Computed values

Compound	Space group	Method	Unit cell volume (hexagonal axes) [Å³]	Number of atoms in the cell
CaLa2YIn8	R3m, rhombohedral	DFT (r2SCAN)	960.8	36